Calculated properties

astatine iodide in #63 | r2SCAN shifted to the HSE06 gap with spin–orbit coupling | long-wavelength refractive index 2.89 | electronic dielectric constant 8.33 | refractive index at 589 nm 4.90 | optical birefringence (λ → ∞) 1.617 | birefringence value (Δn) at λ = 589 nm 4.421 | energy at which direct absorption first reaches 1 per micrometre 1.95 eV
W2IrPt in Pmmm | DFT (r2SCAN) | heat of formation -0.24 eV/atom
BiGaIr2S6 in P21/m, F at the S position, site 2e at 0.05 0.25 0.8, in the growth that favours it most | r2SCAN with HSE06 band edges | formation energy with the Fermi level at midgap 1.39 eV
Zr4SiN2 in Cmcm | DFT (r2SCAN) | principal component of the electric field gradient at the silicon site -1.58 ×10²¹ V/m² | EFG asymmetry parameter η at the Si site 0.73 | principal component of the electric field gradient at the nitrogen site -1.49 ×10²¹ V/m² | EFG asymmetry parameter η at the N site 0.80 | magnitude of C<sub>Q</sub>(N) 0.737 MHz | N NQR frequency ν<sub>NQR</sub> (highest line) 0.699 MHz
Ca<sub>2</sub>HgUS<sub>6</sub> in #146 | r2SCAN+rVV10 shifted to the HSE06 gap | calculated absorption onset relative to the band gap 0.24 eV | energy at which direct absorption first reaches 10 per micrometre 2.84 eV | α<sub>direct</sub> at λ = 589 nm 0.00 per μm | ideal solar cell efficiency η (thickness L = 0.5 μm, direct absorption) 9.6 %
Mg<sub>5</sub>TaPt<sub>6</sub> in #65 | DFT (r2SCAN) | optical reflectivity R at 450 nm 58 % | optical reflectivity R at 550 nm 63 % | optical reflectivity R at 633 nm 62 % | optical reflectivity R at 650 nm 61 %
BeSnAsP in #24, phosphorus-site vacancy (VP) | DD-RSH-CAM | (+1/0) CTL above the VBM 0.58 eV | donor ionization energy (+1/0) 0.82 eV | acceptor ionization energy (0/−1) 0.90 eV | (0/−1) CTL below the CBM 0.51 eV
MnIn<sub>2</sub>SeS<sub>3</sub> in #1 | r2SCAN+rVV10 | Néel temperature 16 K | magnetic transition temperature (MFA) 27 K | Θ<sub>CW</sub> -42 K | energy span of the magnon dispersion 3.6 meV | fastest spin-wave speed 2.8 km/s | lowest spin-wave speed c<sub>min</sub> 0.47 km/s; vs experimental value: MnIn2SeS3 (spinel, Fd-3m): Curie-Weiss temperature = -108 K (magnetic susceptibility)
CsAsTe (121) in #82 | r2SCAN+rVV10 (remark: perhaps lowered by a distortion) | surface energy σ 0.20 J m⁻²
CaHfNa2Te4 in P2/m, at 6 GPa | DFT (r2SCAN) | lowest zone-center optical phonon frequency (negative if imaginary) 51.76 cm-1
BaAg<sub>3</sub>In in #107 | hybrid DFT (HSE06) | electronic density of states near the Fermi level (within about 0.2 eV) 0.357 states/eV per atom
BaBAsO<sub>5</sub> in #152 | DFT (r2SCAN) | density 4.56 g/cm3 | energy above the convex hull of competing phases -17 meV/atom | cohesive energy (E<sub>coh</sub>) 5.52 eV/atom
MgCd<sub>2</sub>ZnTe<sub>4</sub> in #82 | hybrid DFT (HSE06) | calculated electronic band gap 2.08 eV
tetragonal NaGaTe2 in P-4m2, #115 | PBEsol+D3(BJ) | calculated electronic band gap 0.34 eV
ν-dysprosium borate in #2 | DFT (r2SCAN) | mean on-site interatomic force constant (IFC) for Dy 240 N/m | mean on-site interatomic force constant (IFC) for B 629 N/m | mean on-site interatomic force constant (IFC) for O 326 N/m
La<sub>3</sub>Ni<sub>2</sub>Sn<sub>2</sub> in #71 | DFT (r2SCAN) | ρλ figure of merit along the worst transport axis 68.6 ×10⁻¹⁶ Ω m²
AgCuGeSe<sub>3</sub> in #9, hydrogen interstitial (H<sub>i</sub>), at the chemical potential limit most favorable to the defect | r2SCAN with HSE06 band edges (remark: further charges may be stable) | formation energy with the Fermi level at midgap 1.14 eV
Ta<sub>2</sub>W<sub>3</sub>Si<sub>10</sub> (010) in #12 | DFT (r2SCAN) | surface energy σ 2.35 J m⁻²
TbOsB4 in Pbam | DFT (r2SCAN) | elastic modulus c<sub>11</sub> 523 GPa | elastic modulus c<sub>12</sub> 108 GPa | elastic modulus c<sub>13</sub> 119 GPa | elastic modulus c<sub>22</sub> 521 GPa | elastic modulus c<sub>23</sub> 121 GPa | elastic modulus c<sub>33</sub> 474 GPa
Ba<sub>3</sub>GeO<sub>5</sub> in #140 | a learned potential, on slabs that it relaxed and DFT didn't | average surface energy of the equilibrium crystal shape from slabs relaxed with a machine-learned potential rather than DFT 0.90 J m⁻² | percentage area of the dominant form in the equilibrium habit, from slabs optimised with a machine-learned interatomic potential and not DFT 48 % | flatness of the Wulff polyhedron based on surface slabs relaxed only with a machine-learned force field 1 | equilibrium morphology elongation (slabs optimised with an ML potential, not with DFT) 1.085 | Wulff particle sphericity Ψ (surface slabs relaxed by a machine-learning force field, not DFT) 0.93
BaMgAg<sub>2</sub>In<sub>2</sub> in #164 | DFT (r2SCAN) | absorption cross section per unit volume of a small sphere in water from 400 to 700 nm 18 μm²/μm³ | absorption cross section per unit volume of a small sphere in water from 700 to 1350 nm 5.6 μm²/μm³
K<sub>3</sub>Y<sub>3</sub>TcO<sub>8</sub> in #166 | DFT (r2SCAN) | calculated minimum direct energy gap 2.28 eV
BiNiO(AsO<sub>4</sub>) in #2 | DFT (r2SCAN) | heat of formation -1.37 eV/atom
Zr2Pd2GaBi in I-42d | DFT (r2SCAN) | band center of the strongest IR absorption 214 cm-1 | integrated IR intensity (strongest peak) 394 km/mol | total intensity of the IR-active modes 1098 km/mol | ω<sub>LO</sub>,max 225 cm-1
Y5Sb4S in I4/m | r2SCAN+rVV10 | average atomic basin volume of yttrium from Bader analysis 16.6 Å³ | average atomic basin volume of antimony from Bader analysis 41.1 Å³ | average atomic basin volume of sulfur from Bader analysis 31.3 Å³
CaBi<sub>2</sub>O<sub>4</sub> in #62 | DFT (r2SCAN) | Bi 6s electron count per atom (filled states) 1.7 | centre of gravity of the occupied Bi 6s states with respect to the top of the valence band -8.69 eV | Bi 6p electron count per atom (filled states) 1.5 | centre of gravity of the occupied Bi 6p states with respect to the top of the valence band -3.76 eV | O 2p electron count per atom (filled states) 5.1 | centre of gravity of the occupied O 2p states with respect to the top of the valence band -2.48 eV
CsK<sub>3</sub>Zn<sub>2</sub>Sn<sub>2</sub> in #6 | DFT (r2SCAN) | principal component of the electric field gradient at the cesium site -4.91 ×10²¹ V/m² | EFG asymmetry parameter η at the Cs site 0.06 | magnitude of C<sub>Q</sub>(Cs) 0.407 MHz | Cs NQR frequency ν<sub>NQR</sub> (highest line) 0.087 MHz | principal component of the electric field gradient at the zinc site -12.9 ×10²¹ V/m² | EFG asymmetry parameter η at the Zn site 0.26
Sr<sub>2</sub>ScBiO<sub>6</sub> in #87 | TASK (remark: doubtful) | hole effective mass (harmonic mean over directions) 2.240 m₀
RbPbYO<sub>3</sub> in #11 | r2SCAN with spin–orbit coupling | valence-band spin-splitting energy 0.00 meV | valence-band spin-splitting coefficient α 0.00 eV Å | conduction-band spin splitting Δ<sub>c</sub> 0.00 meV | conduction band spin splitting parameter α<sub>c</sub> 0.00 eV Å
Er<sub>2</sub>Pd<sub>2</sub>In in #127 | DFT (r2SCAN) | optical reflectivity R at 450 nm 49 % | optical reflectivity R at 550 nm 49 % | optical reflectivity R at 633 nm 53 % | optical reflectivity R at 650 nm 54 %
Ca6Mg2O in Fm-3m | DFT (r2SCAN) | phonon energy at which the cumulative resistivity at 77 K reaches 50% of its total 12 meV
Sr<sub>3</sub>ZnAl<sub>4</sub> in #59 | DFT (r2SCAN) | mean atomic volume 28.1 A^3/atom